## Sb4Se3Te3 (Pm)
MACE-MPA-0+D3(BJ) (machine-learned potential) results
volume of the unit cell (20 atoms): 604.0 Å³
volume per atom: 30.20 Å³

## Nb3Au5 (P4/mmm)
DFT (r2SCAN) results
volume of the unit cell (Z = 1): 141.3 Å³

## O4VZn2 (C2/m)
DFT (PBEsol) results
volume of the unit cell: 156.3 Å³
number of formula units Z: 2

## AuBa2Bi (Fm-3m)
DFT (r2SCAN) results
volume of the unit cell: 581.4 Å³
number of formula units Z: 4

## In2La5LuN2 (I4/mmm)
r2SCAN+SOC results
volume of the unit cell (20 atoms): 520.1 Å³
volume per atom: 26.00 Å³

## CdHg4Se5 (I-4m2)
Stillinger-Weber (force field) results
volume of the unit cell (20 atoms): 561.1 Å³

## ScCo3C (Pm-3m)
DFT (LDA) results
volume of the unit cell: 51.58 Å³
number of formula units Z: 1

## RhV (Cmcm)
hybrid DFT (HSE06) results
volume of the unit cell (Z = 8): 212.0 Å³

## AgHfTa (P4/nmm)
r2SCAN+D3(BJ) results
volume of the unit cell: 111.1 Å³
number of atoms in the cell: 6

## Hf3O8Sn (P-4m2)
DFT (LDA) results
volume of the unit cell: 128.8 Å³
number of atoms in the cell: 12
volume per atom: 10.73 Å³

## La12Ni5Ga (Immm)
DFT (r2SCAN) results
volume of the unit cell: 1022 Å³
number of formula units Z: 2

## Sb2Sc3Te (P63/mmc)
PET-MAD-S 1.6 (machine-learned potential) results
volume of the unit cell: 308.3 Å³
number of formula units Z: 2

## Sc4Se5 (P-1)
r2SCAN+rVV10 results
volume of the unit cell: 394.0 Å³
number of atoms in the cell: 18

## LiO6TaU (P312)
DFT (r2SCAN) results
volume of the unit cell: 121.0 Å³
number of atoms in the cell: 9

## HLaO (F-43m)
DFT (PBEsol) results
volume of the unit cell (Z = 4): 177.4 Å³
volume per atom: 14.79 Å³

## CuAu-ordered AsGa2P
PBE+D3(BJ) results
volume of the unit cell: 86.53 Å³
number of formula units Z: 1